First-principles data

Task: estimate the spin-polarised G₀W₀@r²SCAN (with r²SCAN+U's spin-orbit coupling added) result for FeCrTeO6 [P42nm] (start: r²SCAN).
Answer: QP gap E_g (G0W0/r2SCAN, with spin-orbit interaction) 2.22 eV, conduction band edge spin splitting (r2SCAN+G0W0 with SOC) 0.82 eV and energy of the lowest unoccupied d level above the conduction band minimum (G0W0 on r2SCAN, with SOC) 0.00 eV

Task: estimate the r²SCAN with spin–orbit coupling result for holes in PtSeS [P3m1] (remark: The undoped crystal's own electrons and holes change the coefficient by 10 μV/K or more up to 10¹⁸ per cm³ at 300 K, up to 10¹⁹ at 600 K and up to 10²⁰ at 900 K, and the second set's often at heavier doping and lower temperature too. Those values, of which some even have their sign reversed, hang on the gap, and on giving electrons and holes the same relaxation time. r2SCAN usually makes a gap too narrow. HSE06 gives these bands a gap of 0.58 eV).
Answer: peak thermoelectric power factor per relaxation time at 300 K for a thermopower magnitude of 100 μV/K or more 11 ×10¹⁰ W/(m K² s)

Q: What does r2SCAN give for Sc2IrCuGa4 [Amm2]?
A: The stiffness matrix element C44 is 48.8 GPa, the stiffness matrix element C55 is 75.7 GPa and the stiffness matrix element C66 is 99.1 GPa.

Q: What does PBEsol+SOC give for HfSn2S3Se3 [P3m1]?
A: The calculated bandgap energy is 0.4 eV.